## monoclinic Ga2O3, H_{i}-Vac_{O}
PBE0 results
remark: the atom fills the vacancy
pair binding energy ((Vac_{O}-H_{i})^{•} from Vac_{O}^{×} + H_{i}^{•}, positive = bound): 0.48 eV

## alpha-Al2O3 (R-3c), N on O's site next to N on O's site
HSE results
remark: the host may rearrange around N_O–N_O(+3)
pair binding energy ((N_{O}-N_{O})^{•••} from N_{O}^{•} + N_{O}^{••}, positive = bound): 2.71 eV

## ordered Hf0.5Zr0.5O2 (Pc, no. 7), Vac_{O}-Vac_{Hf}, long-range-ordered alloy
PBE0 results
remark: v_Hf–v_O(-6) may not be converged; v_Hf can rearrange into a lower defect
pair binding energy ((Vac_{Hf}-Vac_{O})′′′′′′ from Vac_{Hf}′′′′ + Vac_{O}′′, positive = bound): -0.44 eV

## α-quartz SiO2 (P3221), C on Si's site next to a vacancy of Si
r²SCAN results
remark: C_Si–v_Si(-2) has rearranged away from the named sites; the host may rearrange around C_Si–v_Si(-2); C_Si–v_Si(-2) may not be converged; C_Si–v_Si can rearrange into a lower defect; the host may rearrange around v_Si(-2)
pair binding energy ((C_{Si}-Vac_{Si})′′ from C_{Si}^{×} + Vac_{Si}′′, positive = bound): 1.33 eV

## Si, Te_{Si}-Sn_{Si}
HSE results
pair binding energy ((Sn_{Si}-Te_{Si})^{••} from Sn_{Si}^{×} + Te_{Si}^{••}, positive = bound): 0.18 eV
pair binding energy ((Sn_{Si}-Te_{Si})^{•} from Sn_{Si}^{×} + Te_{Si}^{•}, positive = bound): 0.15 eV
pair binding energy ((Sn_{Si}-Te_{Si})^{×} from Sn_{Si}^{×} + Te_{Si}^{×}, positive = bound): 0.13 eV

## m-HfO2, Ta_{Hf}-Ba_{Hf}
r²SCAN results
remark: the host may rearrange around Ba_Hf–Ta_Hf(+2); a lower state of Ba_Hf–Ta_Hf(+2) may be missing; the host may rearrange around Ba_Hf(+1); a lower state of Ba_Hf(+1) may be missing
pair binding energy ((Ba_{Hf}-Ta_{Hf})^{••} from Ba_{Hf}^{•} + Ta_{Hf}^{•}, positive = bound): 0.05 eV

## diamond-cubic Ge (Fd-3m), Bi on Ge's site next to Bi on Ge's site
HSE results
pair binding energy ((Bi_{Ge}-Bi_{Ge})^{••} from Bi_{Ge}^{•} + Bi_{Ge}^{•}, positive = bound): -0.35 eV
pair binding energy ((Bi_{Ge}-Bi_{Ge})^{×} from Bi_{Ge}^{•} + Bi_{Ge}^{•} + 2 e⁻, positive = bound): 0.24 eV

## c-BN, Vac_{B}-Si_{B}
HSE results
remark: v_B(-3) may not be converged
pair binding energy (Fermi energy at the conduction band edge, positive = bound): 2.50 eV

## monoclinic ZrO2 (P21/c, no. 14), Mg_{Zr}-Hf_{Zr}
r²SCAN results
pair binding energy ((Hf_{Zr}-Mg_{Zr})^{×} from Hf_{Zr}^{×} + Mg_{Zr}^{×}, positive = bound): 0.00 eV
pair binding energy ((Hf_{Zr}-Mg_{Zr})′′ from Hf_{Zr}^{×} + Mg_{Zr}′′, positive = bound): 0.03 eV

## ZnGaInO4 (P2/m, no. 10), Sn_{Ga}-Al_{Ga}, long-range-ordered alloy
HSE results
pair binding energy ((Al_{Ga}-Sn_{Ga})^{•} from Al_{Ga}^{×} + Sn_{Ga}^{•}, positive = bound): 0.02 eV

## β-Si3N4 (P63/m, no. 176), O_{i}-Ge_{Si}
PBE0 results
remark: the host may rearrange around Ge_Si–O_i(-2); the host may rearrange around O_i(-2)
pair binding energy ((Ge_{Si}-O_{i})′′ from Ge_{Si}^{×} + O_{i}′′, positive = bound): 0.17 eV

## 4H-SiC, B_{Si}-Al_{Si}
HSE results
pair binding energy ((Al_{Si}-B_{Si})^{×} from Al_{Si}^{×} + B_{Si}^{×}, positive = bound): 0.43 eV
pair binding energy ((Al_{Si}-B_{Si})′ from Al_{Si}′ + B_{Si}^{×}, positive = bound): 0.21 eV
pair binding energy ((Al_{Si}-B_{Si})′′ from Al_{Si}′ + B_{Si}′, positive = bound): -0.48 eV

## rhombohedral AlLaO3 (R-3c, no. 167), Si_{Al}-F_{O}
r²SCAN results
pair binding energy ((F_{O}-Si_{Al})^{••} from F_{O}^{•} + Si_{Al}^{•}, positive = bound): -0.26 eV